Computed values

1. HgCd4O5 in I4/m: r2SCAN cell volume V 266.0 Å³, number of formula units Z 2